{"formula": "cubic GaP", "xc": "GFN1-xTB (tight binding)", "unit cell volume (Z = 4) [Å³]": 180.2}
{"formula": "orthorhombic HgSe", "sg": "No. 51", "xc": "r2SCAN+rVV10", "unit cell volume (20 atoms) [Å³]": 591.8, "volume per atom [Å³]": 29.59}
{"formula": "In2SnGeGa2Se6", "sg": "Amm2", "xc": "DFT-r2SCAN", "unit cell volume (24 atoms) [Å³]": 573.0, "volume per atom [Å³]": 23.87}
{"formula": "monoclinic NbSe₃", "sg": "No. 11", "xc": "r2SCAN+rVV10", "unit-cell volume [Å³]": 522.0, "number of formula units Z": 6}
{"formula": "trigonal CoNiIn", "sg": "No. 156", "xc": "PET-OMat-S (machine-learned potential)", "cell volume V (Z = 2) [Å³]": 83.26, "volume per atom [Å³]": 13.88}
{"formula": "HfSn3O8", "sg": "Amm2", "xc": "SevenNet-l3i5 (machine-learned potential)", "unit-cell volume [Å³]": 283.8, "number of formula units Z": 2, "volume per atom [Å³]": 11.83}
{"formula": "VMnRuRh", "sg": "F-43m", "xc": "DFT-r2SCAN", "unit-cell volume (16 atoms) [Å³]": 218.9}
{"formula": "BaLaSiN3", "sg": "Cmce", "xc": "DFT-r2SCAN", "conventional cell volume (48 atoms) [Å³]": 764.2}
{"formula": "Pt3CoGeSi3", "sg": "Pm", "xc": "PET-OMat-S (machine-learned potential)", "unit cell volume (Z = 1) [Å³]": 118.2}
{"formula": "tetragonal CrTiN₂", "sg": "No. 123", "xc": "DFT-PBEsol", "cell volume V [Å³]": 35.72, "number of formula units Z": 1}
{"formula": "Ru2Cu4Al5In3", "sg": "C2", "xc": "DFT-PBEsol", "unit cell volume [Å³]": 446.6, "number of formula units Z": 2}
{"formula": "MgAu2SnSSe3", "sg": "Cm", "xc": "DFT-r2SCAN", "cell volume [Å³]": 415.8, "number of formula units Z": 2, "volume per atom [Å³]": 25.99}
{"formula": "monoclinic Na₂AlGaS₄", "sg": "No. 5", "xc": "DFT (LDA)", "cell volume [Å³]": 318.6, "number of atoms in the cell": 16, "volume per atom [Å³]": 19.91}
{"formula": "Mg2AuAs", "sg": "Fm-3m", "xc": "vdW-DF", "unit cell volume [Å³]": 318.4, "number of formula units Z": 4}
{"formula": "orthorhombic Mo₄AlGeC₂", "sg": "No. 38", "xc": "DFT-PBEsol", "unit-cell volume (Z = 2) [Å³]": 208.9, "volume per atom [Å³]": 13.05}
{"formula": "tetragonal TaVSe₅", "sg": "No. 107", "xc": "DFT-PBE", "remark": "doubtful", "cell volume V (14 atoms) [Å³]": 536.8}